Task: estimate the SCAN+rVV10 result for molybdenum trifluoride [Pm-3m, #221] (remark: other calculations of this phase find no net moment).
Answer: total magnetic moment 3.0 μB per formula unit

Task: estimate the DFT (r2SCAN) result for CaThTe3 [C2/m, #12].
Answer: total magnetic moment 0.00 μB per formula unit

Task: estimate the hybrid DFT (HSE06) result for Pb3GeS4 [R3m, #160].
Answer: total magnetic moment 0.00 μB per formula unit

Task: estimate the DFT (r2SCAN) result for Sc3VN4 [Cmmm].
Answer: total magnetic moment 0.00 μB per formula unit

Q: What does DFT (r2SCAN) give for Mo3Al2N [P4132, #213]?
A: The total magnetic moment is 0.00 μB per formula unit.

Task: estimate the rVV10 result for CaC2-type gadolinium dicarbide (remark: in its own antiferromagnetic order).
Answer: total magnetic moment 0.00 μB per formula unit

Q: What does DFT (r2SCAN) give for BaTi6Ta3C6O6 [C2/m, #12]?
A: The total magnetic moment is 0.00 μB per formula unit.

Task: estimate the DFT (r2SCAN) result for Sc2ZrGa [Pnma].
Answer: total magnetic moment 0.00 μB per formula unit

Q: What does r2SCAN+U give for MgCrP2O7 [C2, #5] (remark: the magnetic order is undecided)?
A: The total magnetic moment is 0.00 μB per formula unit.

Task: estimate the DFT (r2SCAN) result for barium metasilicate [P21/c, #14].
Answer: total magnetic moment 0.00 μB per formula unit

Q: What does rev-vdW-DF2 give for rhombohedral germanium monoselenide [R3m, #160]?
A: The total magnetic moment is 0.00 μB per formula unit.

Task: estimate the DFT (r2SCAN) result for Li2NiSb [F-43m, #216].
Answer: total magnetic moment 0.00 μB per formula unit

Task: estimate the DFT (r2SCAN) result for Mg3Ni3Al2 [P4/mmm, #123].
Answer: total magnetic moment 0.00 μB per formula unit

Q: What does DFT (r2SCAN) give for Ca8Gd15AuO32 [C2/m, #12] (remark: the magnetic order is undecided)?
A: The total magnetic moment is 7.00 μB per formula unit.

Q: What does r2SCAN+rVV10 give for Mg6Ga2As2Se5 [R-3m, #166]?
A: The total magnetic moment is 0.00 μB per formula unit.

Task: estimate the DFT-PBE result for NbWV2O8 [Cmm2, #35] (remark: another spin order may be lower).
Answer: total magnetic moment 2.80 μB per formula unit